Compound  Symmetry  Method  Pd d-band centre (occupied states only) [eV]
AlGaPd  F-43m, cubic  r2SCAN  -4.14